{"compound": "Bi2O3", "space_group": "P31c", "method": "GGA-PBEsol", "unit-cell volume [Å³]": 306.6, "number of formula units Z": 4, "volume per atom [Å³]": 15.33}
{"compound": "ordered In0.4Ga0.2Al0.4Sb", "space_group": "Imm2", "method": "r2SCAN meta-GGA", "unit-cell volume (20 atoms) [Å³]": 630.3, "volume per atom [Å³]": 31.52}
{"compound": "TaSbO", "space_group": "P21/c", "method": "MACE-MPA-0 (machine-learned potential)", "unit-cell volume [Å³]": 217.9, "number of atoms in the cell": 12, "volume per atom [Å³]": 18.16}
{"compound": "GdAu3Al7", "space_group": "R-3c", "method": "r2SCAN meta-GGA", "unit-cell volume (hexagonal axes, Z = 6) [Å³]": 1184}
{"compound": "ScNi2", "space_group": "Fd-3m", "method": "r2SCAN meta-GGA", "unit-cell volume (Z = 8) [Å³]": 322.5}
{"compound": "KNbS3", "space_group": "Amm2", "method": "PET-OMAD-S (machine-learned potential)", "unit-cell volume [Å³]": 230.2, "number of atoms in the cell": 10, "volume per atom [Å³]": 23.02}
{"compound": "AgC2Sb", "space_group": "Immm", "method": "r2SCAN+rVV10", "unit-cell volume [Å³]": 267.8, "number of formula units Z": 4, "volume per atom [Å³]": 16.74}
{"compound": "chantalite (CaAl2SiO4(OH)4)", "method": "r2SCAN meta-GGA", "unit-cell volume [Å³]": 566.4, "number of atoms in the cell": 64}
{"compound": "PbSn4Te5", "space_group": "R-3m", "method": "BLYP", "unit-cell volume (hexagonal axes) [Å³]": 1093, "number of atoms in the cell": 30}
{"compound": "Rb2SeBr6", "space_group": "Fm-3m", "method": "r2SCAN+rVV10", "unit-cell volume [Å³]": 1147, "number of atoms in the cell": 36}
{"compound": "Ba2ZnBi2", "space_group": "Ibam", "method": "PET-MAD-S 1.6 (machine-learned potential)", "unit-cell volume [Å³]": 762.5, "number of formula units Z": 4, "volume per atom [Å³]": 38.13}
{"compound": "La2Sn2O7", "space_group": "P21/c", "method": "r2SCAN meta-GGA", "unit-cell volume (Z = 4) [Å³]": 665.7, "volume per atom [Å³]": 15.13}
{"compound": "C40 VSi2", "space_group": "P6222", "method": "MS0", "unit-cell volume (Z = 3) [Å³]": 113.1, "volume per atom [Å³]": 12.56}
{"compound": "K2Zn3Se4", "space_group": "Ibam", "method": "HSE06 hybrid DFT", "unit-cell volume [Å³]": 951.1, "number of formula units Z": 4}
{"compound": "Au2Sc2SnS4", "space_group": "Cm", "method": "r2SCAN+rVV10", "unit-cell volume [Å³]": 2988, "number of atoms in the cell": 144}
{"compound": "AgPN2", "space_group": "I-42d", "method": "r2SCAN meta-GGA", "unit-cell volume [Å³]": 175.7, "number of formula units Z": 4}